First-principles data

r2SCAN with spin-orbit coupling predicts that Bi4PoTe4Se [C2/m, monoclinic] has a signed inversion gap at the r2SCAN level (positive if normal, negative if inverted) of -0.62 eV.
r2SCAN with spin-orbit coupling gives rock-salt LuBi [Fm-3m] a signed inversion gap at the r2SCAN level (positive if normal, negative if inverted) of -0.29 eV.